WCrB2 in Amm2 / HISS / unit cell volume 73.05 Å³ / number of formula units Z 2
orthorhombic KMo$_{4}$O$_{12}$ in Cmm2, orthorhombic / r2SCAN+rVV10 / unit cell volume 522.9 Å³ / number of atoms in the cell 34
orthorhombic La$_{3}$Ge$_{4}$ in Immm, orthorhombic / DFT-r2SCAN / unit cell volume 359.4 Å³ / number of atoms in the cell 14
monoclinic Ba$_{2}$CaWO$_{6}$ in C2/m, monoclinic / DFT-PBEsol / unit cell volume 292.3 Å³ / number of formula units Z 2
Pd / DFT-PBE / unit cell volume 61.30 Å³ / number of atoms in the cell 4 / volume per atom 15.33 Å³
hexagonal ZnGa$_{2}$GeO$_{6}$ in P$\bar{6}$m2, hexagonal / MACE-MPA-0 (machine-learned potential) / unit cell volume 113.6 Å³ / number of formula units Z 1 / volume per atom 11.36 Å³
tetragonal CrSnO$_{2}$F in P4mm, tetragonal / r2SCAN+rVV10 / unit cell volume 61.75 Å³ / number of atoms in the cell 5
trigonal HgZnS$_{2}$ in P3m1, trigonal / DFT (LDA) / unit cell volume 345.4 Å³ / number of formula units Z 4 / volume per atom 21.59 Å³
tetragonal BaSrF$_{4}$ in P4/mmm, tetragonal / DFT-PBEsol / unit cell volume 105.4 Å³ / number of atoms in the cell 6
Sr2Ag3GaSn4 in P-4m2 / DFT-r2SCAN / unit cell volume 253.4 Å³ / number of formula units Z 1
Bi3AsTe6 in Pm / DFT-r2SCAN / unit cell volume (10 atoms) 348.9 Å³
Rh3PtAl4 in Pmmm / DFT-HSE06 / unit cell volume (Z = 1) 107.4 Å³